* UFe2B6 (Immm): r2SCAN meta-GGA energy above the convex hull 0.0 meV atom⁻¹, cohesive energy E<sub>c</sub> 6.22 eV atom⁻¹, Fermi-level density of states 0.53 per eV per atom, unrenormalized Sommerfeld coefficient γ<sub>0</sub> 11.16 mJ/(mol K²), crystal density 8.65 g/cm^3, ΔH<sub>f</sub> (incl. SOC) -0.448 eV atom⁻¹
* trigonal CsBaMn<sub>2</sub>I<sub>8</sub> (P-3): r²SCAN+U+rVV10 energy above the convex hull 129 meV atom⁻¹, Fermi-level density of states 0.57 per eV per atom, unrenormalized Sommerfeld coefficient γ<sub>0</sub> 16.0 mJ/(mol K²), crystal density 4.24 g/cm^3, ΔH<sub>f</sub> (incl. SOC) -1.129 eV atom⁻¹
* orthorhombic IrPd<sub>2</sub>In<sub>3</sub> (Cmmm): r2SCAN meta-GGA energy above the convex hull 58 meV atom⁻¹, cohesive energy E<sub>c</sub> 4.16 eV atom⁻¹, Fermi-level density of states 0.44 per eV per atom, unrenormalized Sommerfeld coefficient γ<sub>0</sub> 6.18 mJ/(mol K²), crystal density 12.04 g/cm^3, ΔH<sub>f</sub> (incl. SOC) -0.395 eV atom⁻¹
* tetragonal BaY<sub>4</sub>In<sub>5</sub> (P4/mmm): r2SCAN meta-GGA energy above the convex hull 30 meV atom⁻¹, cohesive energy E<sub>c</sub> 3.64 eV atom⁻¹, Fermi-level density of states 0.58 per eV per atom, unrenormalized Sommerfeld coefficient γ<sub>0</sub> 13.7 mJ/(mol K²), crystal density 6.20 g/cm^3
* Ti4CBi2 (I4/mmm): r2SCAN meta-GGA energy above the convex hull 32 meV atom⁻¹, cohesive energy E<sub>c</sub> 4.88 eV atom⁻¹, Fermi-level density of states 0.48 per eV per atom, unrenormalized Sommerfeld coefficient γ<sub>0</sub> 7.98 mJ/(mol K²), crystal density 7.90 g/cm^3, ΔH<sub>f</sub> (incl. SOC) -0.440 eV atom⁻¹
* cubic Nd<sub>3</sub>Ga (Pm-3m): r2SCAN meta-GGA energy above the convex hull 73 meV atom⁻¹, Fermi-level density of states 1.30 per eV per atom, unrenormalized Sommerfeld coefficient γ<sub>0</sub> 12.24 mJ/(mol K²), crystal density 7.32 g/cm^3
* V12Ga3Sb (Pmmm): r2SCAN meta-GGA energy above the convex hull 41 meV atom⁻¹, cohesive energy E<sub>c</sub> 4.43 eV atom⁻¹, Fermi-level density of states 0.97 per eV per atom, unrenormalized Sommerfeld coefficient γ<sub>0</sub> 36.6 mJ/(mol K²), crystal density 6.98 g/cm^3, ΔH<sub>f</sub> (incl. SOC) -0.236 eV atom⁻¹
* rhombohedral EuPdAu<sub>4</sub> (R3m): r2SCAN meta-GGA energy above the convex hull 0.0 meV atom⁻¹, cohesive energy E<sub>c</sub> 3.88 eV atom⁻¹, Fermi-level density of states 0.40 per eV per atom, unrenormalized Sommerfeld coefficient γ<sub>0</sub> 5.70 mJ/(mol K²), crystal density 14.79 g/cm^3, ΔH<sub>f</sub> (incl. SOC) -0.551 eV atom⁻¹
* orthorhombic NaNi<sub>4</sub>S<sub>2</sub> (Cmmm): r2SCAN meta-GGA energy above the convex hull 31 meV atom⁻¹, cohesive energy E<sub>c</sub> 4.13 eV atom⁻¹, Fermi-level density of states 0.45 per eV per atom, unrenormalized Sommerfeld coefficient γ<sub>0</sub> 7.35 mJ/(mol K²), crystal density 5.34 g/cm^3
* orthorhombic La<sub>2</sub>Ni<sub>3</sub>Si<sub>6</sub> (Cmmm): r2SCAN meta-GGA energy above the convex hull 0.0 meV atom⁻¹, cohesive energy E<sub>c</sub> 5.24 eV atom⁻¹, Fermi-level density of states 0.27 per eV per atom, unrenormalized Sommerfeld coefficient γ<sub>0</sub> 7.0 mJ/(mol K²), crystal density 5.68 g/cm^3
* orthorhombic SrMg<sub>2</sub> (Imma): r2SCAN meta-GGA energy above the convex hull 73 meV atom⁻¹, cohesive energy E<sub>c</sub> 1.78 eV atom⁻¹, Fermi-level density of states 0.63 per eV per atom, unrenormalized Sommerfeld coefficient γ<sub>0</sub> 4.50 mJ/(mol K²), crystal density 2.28 g/cm^3
* monoclinic TlAuUTe<sub>3</sub> (P2<sub>1</sub>/m): r²SCAN+rVV10 energy above the convex hull 21 meV atom⁻¹, cohesive energy E<sub>c</sub> 3.89 eV atom⁻¹, Fermi-level density of states 0.55 per eV per atom, unrenormalized Sommerfeld coefficient γ<sub>0</sub> 7.74 mJ/(mol K²), crystal density 8.71 g/cm^3, ΔH<sub>f</sub> (incl. SOC) -0.581 eV atom⁻¹
* Mo3Rh2N (P4132): r2SCAN meta-GGA energy above the convex hull 25 meV atom⁻¹, cohesive energy E<sub>c</sub> 5.71 eV atom⁻¹, Fermi-level density of states 0.97 per eV per atom, unrenormalized Sommerfeld coefficient γ<sub>0</sub> 13.68 mJ/(mol K²), crystal density 10.79 g/cm^3
* orthorhombic Mg<sub>2</sub>Pt<sub>2</sub>ZnSi (Ibam): r2SCAN meta-GGA energy above the convex hull 94 meV atom⁻¹, cohesive energy E<sub>c</sub> 4.14 eV atom⁻¹, Fermi-level density of states 0.34 per eV per atom, unrenormalized Sommerfeld coefficient γ<sub>0</sub> 4.86 mJ/(mol K²), crystal density 8.84 g/cm^3, ΔH<sub>f</sub> (incl. SOC) -0.640 eV atom⁻¹
* tetragonal V<sub>14</sub>Al (P4<sub>2</sub>/mnm): r2SCAN meta-GGA energy above the convex hull 70 meV atom⁻¹, cohesive energy E<sub>c</sub> 4.60 eV atom⁻¹, Fermi-level density of states 1.01 per eV per atom, unrenormalized Sommerfeld coefficient γ<sub>0</sub> 35.7 mJ/(mol K²), crystal density 5.97 g/cm^3
* tetragonal La<sub>4</sub>Si<sub>2</sub>Sb (I-42d): r2SCAN meta-GGA energy above the convex hull 9 meV atom⁻¹, cohesive energy E<sub>c</sub> 4.89 eV atom⁻¹, Fermi-level density of states 0.93 per eV per atom, unrenormalized Sommerfeld coefficient γ<sub>0</sub> 15.33 mJ/(mol K²), crystal density 5.73 g/cm^3, ΔH<sub>f</sub> (incl. SOC) -0.953 eV atom⁻¹
* AuTe2I (Pmma): r²SCAN+rVV10 energy above the convex hull 0.0 meV atom⁻¹, cohesive energy E<sub>c</sub> 2.69 eV atom⁻¹, Fermi-level density of states 0.08 per eV per atom, unrenormalized Sommerfeld coefficient γ<sub>0</sub> 0.76 mJ/(mol K²), crystal density 7.76 g/cm^3, ΔH<sub>f</sub> (incl. SOC) -0.114 eV atom⁻¹
* Ba2MnO3F (P4/nmm): r²SCAN+U energy above the convex hull 22 meV atom⁻¹, Fermi-level density of states 0.14 per eV per atom, unrenormalized Sommerfeld coefficient γ<sub>0</sub> 2.24 mJ/(mol K²), crystal density 5.97 g/cm^3
* rhombohedral BaLa(BO<sub>3</sub>)<sub>2</sub> (R-3): r2SCAN meta-GGA energy above the convex hull 126 meV atom⁻¹, cohesive energy E<sub>c</sub> 6.43 eV atom⁻¹, Fermi-level density of states 0.64 per eV per atom, unrenormalized Sommerfeld coefficient γ<sub>0</sub> 15.0 mJ/(mol K²), crystal density 4.18 g/cm^3
* cubic Ti<sub>6</sub>AuIn (Pm-3): r2SCAN meta-GGA energy above the convex hull 14 meV atom⁻¹, cohesive energy E<sub>c</sub> 4.52 eV atom⁻¹, Fermi-level density of states 0.93 per eV per atom, unrenormalized Sommerfeld coefficient γ<sub>0</sub> 17.60 mJ/(mol K²), crystal density 7.24 g/cm^3, ΔH<sub>f</sub> (incl. SOC) -0.296 eV atom⁻¹
* orthorhombic MnAlGe (manganese aluminum germanide) (Pnma): r2SCAN meta-GGA energy above the convex hull 136 meV atom⁻¹, cohesive energy E<sub>c</sub> 3.65 eV atom⁻¹, Fermi-level density of states 0.37 per eV per atom, unrenormalized Sommerfeld coefficient γ<sub>0</sub> 2.64 mJ/(mol K²), crystal density 5.91 g/cm^3 [observed: MnAlGe (tetragonal, P4/nmm): density = 5.65 g/cm³]
* tetragonal Y<sub>2</sub>MnNi<sub>4</sub>P<sub>3</sub> (P-4m2): r2SCAN meta-GGA energy above the convex hull 68 meV atom⁻¹, cohesive energy E<sub>c</sub> 4.99 eV atom⁻¹, Fermi-level density of states 0.50 per eV per atom, unrenormalized Sommerfeld coefficient γ<sub>0</sub> 11.8 mJ/(mol K²), crystal density 6.48 g/cm^3
* orthorhombic SrAuZn<sub>2</sub>Si (Imm2): r2SCAN meta-GGA energy above the convex hull 63 meV atom⁻¹, cohesive energy E<sub>c</sub> 3.00 eV atom⁻¹, Fermi-level density of states 0.32 per eV per atom, unrenormalized Sommerfeld coefficient γ<sub>0</sub> 3.75 mJ/(mol K²), crystal density 7.42 g/cm^3, ΔH<sub>f</sub> (incl. SOC) -0.445 eV atom⁻¹
* tetragonal SrMg<sub>2</sub>Au<sub>2</sub> (P4/mmm): r2SCAN meta-GGA energy above the convex hull 59 meV atom⁻¹, cohesive energy E<sub>c</sub> 3.02 eV atom⁻¹, Fermi-level density of states 0.52 per eV per atom, unrenormalized Sommerfeld coefficient γ<sub>0</sub> 6.15 mJ/(mol K²), crystal density 7.42 g/cm^3, ΔH<sub>f</sub> (incl. SOC) -0.615 eV atom⁻¹